Simulation summary

crystal & space group & theory & remark & result \\
\hline
α′-FeCo & - & optB88-vdW & - & magnetic moment 4.44 μB per formula unit \\
orthorhombic Ni$_4$Pt$_3$Fe$_4$Mn & #47 & PBEsol+SOC & another spin order may be lower & magnetic moment per formula unit 18.26 μB \\
triclinic Cu$_3$La$_8$O$_{16}$ & #1 & r²SCAN & - & net magnetic moment per formula unit 0.00 μB \\
tetragonal SnTiO$_3$ & - & HSE06 & - & total spin moment 0.00 μB per formula unit \\